Calculated properties

crystal  space group  functional  calculated widest gap near the Fermi level [eV]  calculated gap between filled and empty levels [eV]
AlIn7P7As  Pm  r2SCAN  1.062  1.062